Simulation summary

RPA@r²SCAN predicts that AuCdAs (P3m1) has a ΔEf of 0.1 eV/atom. DFT-HSE06 gives Ta2CrCo (Fm-3m) a ΔEf of 0.0 eV/atom. PET-OMat-S (machine-learned potential) predicts that PtGe3SSe3 (Cm, No. 8) has a ΔEf of -0.2 eV/atom. DFT-r2SCAN predicts that HP-CsB5O8 has a ΔEf of -2.6 eV/atom. DFT-r2SCAN predicts that Pb2IF3 (Cmcm, No. 63) has a ΔEf of -2.1 eV/atom. When In2Te (phase not stated) is measured, the formation enthalpy is -19 kcal/mol (298 K). HSE06+D3 predicts that In2Te (P-3m1, No. 164) has a ΔEf of -0.2 eV/atom. DFT-PBEsol gives Zn2SnPbAs2Sb2 (P1, No. 1) a ΔEf of 0.0 eV/atom. PET-OMat-S (machine-learned potential) gives ScSbSe (P4/nmm) a ΔEf of -1.1 eV/atom. DFT-r2SCAN predicts that Sc5In2Ga2 (Cmce, No. 64) has a ΔEf of -0.5 eV/atom. RPA@r²SCAN predicts that TaWSi2C4 (P3m1, No. 156) has a ΔEf of 0.1 eV/atom. Experimentally, GeSe (Pnma) has a formation enthalpy of -50.3 kJ/mol (298.15 K, fluorine combustion calorimetry). r²SCAN+D4 gives GeSe (R-3m, No. 166) a ΔEf of -0.2 eV/atom. As measured, SrSeO4 (P21/c) has a formation enthalpy of -1142.6 kJ/mol, or -1.9737 eV/atom (298 K). DFT-r2SCAN predicts that monazite-type SrSeO4 has a ΔEf of -1.9 eV/atom. DFT-r2SCAN predicts that monazite-type YPO4 has a ΔEf of -3.3 eV/atom. BEEF-vdW gives NdGaO3 (Pnma, No. 62) a ΔEf of -2.6 eV/atom. BEEF-vdW predicts that Y3Cu3AlIn2 (Ama2) (remark: doubtful: it includes the strain energy of another functional's geometry) has a ΔEf of -0.4 eV/atom. r²SCAN+rVV10 gives MoSe4 (P21, No. 4) a ΔEf of -0.4 eV/atom. DFT-r2SCAN gives Ti4Ni2Pd3 (C2/m, No. 12) a ΔEf of -0.4 eV/atom. DFT (LDA) gives MoPtS2Se2 (P-6m2, No. 187) (remark: doubtful: it includes the strain energy of another functional's geometry) a ΔEf of -0.3 eV/atom. DFT-HSE06 predicts that AgIrZn2 (I-4m2, No. 119) (remark: doubtful: it includes the strain energy of another functional's geometry) has a ΔEf of 0.0 eV/atom. DFT-r2SCAN gives Mg2AgGa3 (Fmmm) a ΔEf of -0.1 eV/atom. DFT-HSE06 predicts that Li6C3Cl2 (Pbca, No. 61) has a ΔEf of -0.7 eV/atom. DFT-HSE06 predicts that ordered Cs0.5Rb0.5BrCl2 (R-3m, No. 166) has a ΔEf of -1.1 eV/atom. DFT-r2SCAN gives Th7Mo2O16 (I4/mmm, No. 139) a ΔEf of -3.7 eV/atom. DFT-HSE06 predicts that NaLaTe2 (R-3m, No. 166) (remark: doubtful: it includes the strain energy of another functional's geometry) has a ΔEf of -1.6 eV/atom. PET-MAD-S 1.6+D3(BJ) (machine-learned potential) predicts that CaMgSi (F-43m, No. 216) has a ΔEf of -0.4 eV/atom. SevenNet-l3i5 (machine-learned potential) predicts that OsPt4 (I4/m, No. 87) has a ΔEf of 0.0 eV/atom. DFT-r2SCAN predicts that CaBeSi2N4 (I-4, No. 82) has a ΔEf of -1.1 eV/atom. optPBE-vdW predicts that NiRuF6 (P312) (remark: doubtful: it includes the strain energy of another functional's geometry) has a ΔEf of -1.9 eV/atom. PET-MAD-S 1.6 (machine-learned potential) predicts that La2AuZnGe2 (P-6m2) has a ΔEf of -0.9 eV/atom. DFT-PBE gives SmBiW2O9 (Pnma) a ΔEf of -2.3 eV/atom. DFT-r2SCAN gives RhSbF6 (Fm-3m) a ΔEf of -2.0 eV/atom. DFT-r2SCAN gives Rh7In (Fm-3m) a ΔEf of -0.1 eV/atom.